Compound	Space group	Functional	Result
YbC6	P6_3/mmc	DFT (r2SCAN)	conventional cell volume (Z = 2) 142.7 Å³
WAs	P6_3mc	DFT-PBEsol	volume of the unit cell 67.42 Å³; number of formula units Z 2
Cd2PbRb2Se4	C2/m	r2SCAN+rVV10	unit-cell volume (18 atoms) 552.6 Å³
TiZrPbSnO6	Imm2	DFT-PBEsol	cell volume V 267.1 Å³; number of atoms in the cell 20; volume per atom 13.36 Å³